Calculated properties

At the r²SCAN level, LaRuSn intermetallic in C2/m shows a density of states at the Fermi level of 0.39 per eV per atom.